We ran PBE+D3 on vysotskite (palladium sulfide) and found that its unit-cell volume (Z = 8) is 272.8 Å³.
When tiemannite (mercury selenide) is calculated with r²SCAN+rVV10, the unit cell volume is 232.0 Å³ and the number of atoms in the cell is 8.
We ran r²SCAN+rVV10 on CsRb2CuCl5 (space group Ibam, #72) and found that its volume of the unit cell is 1094 Å³ and its number of formula units Z is 4.
We ran r2SCAN on Sc10Zr5Ru10Ag9Si (space group I4, #79) and found that its conventional cell volume is 1223 Å³, its number of formula units Z is 2 and its volume per atom is 17.47 Å³.
When Cu2B2SSe3 (space group P1, #1) is calculated with r2SCAN, the unit cell volume (16 atoms) is 258.6 Å³.
We ran rVV10 on WMo2O8 (space group P-3m1) and found that its cell volume (11 atoms) is 171.6 Å³.
When Ti3Te4 (space group C2/m, #12) is calculated with r2SCAN, the unit-cell volume is 340.8 Å³, the number of formula units Z is 2 and the volume per atom is 24.34 Å³.
We ran PBEsol on GeBi2Te4 (space group R-3m, #166) and found that its volume of the conventional unit cell (hexagonal axes, Z = 3) is 650.5 Å³.